Simulation summary

[r2SCAN+D4] monoclinic Al₂(CN₂)Br₄ in No. 12: volume of the conventional unit cell = 481.9 Å³, number of formula units Z = 2